| Crystal | Symmetry | Method | Result |
|---|---|---|---|
| BaCuScTe3 | Cmcm | r2SCAN | implicit (volume expansion) part of the temperature derivative of the energy gap at 300 K 0.19 meV/K; implicit (lattice dilation) part of the zero-point bandgap correction 15 meV; band gap shift at 300 K due to zero-point and thermal lattice expansion 65 meV |
| PtS | P42/m | r2SCAN | slope of Eg(T) at T = 300 K -0.17 meV/K; zero-point renormalization of the band gap -31 meV; band-gap renormalisation ΔEg at T = 300 K -66 meV; temperature-induced bandgap shift from 0 K to 300 K -35 meV; average electronic contribution to the dielectric constant 15.80 |
| Sr2GeO4 | P21/c | r2SCAN | implicit (volume expansion) part of the temperature derivative of the energy gap at 300 K -0.25 meV/K; implicit (lattice dilation) part of the zero-point bandgap correction -47 meV; band gap shift at 300 K due to zero-point and thermal lattice expansion -100 meV |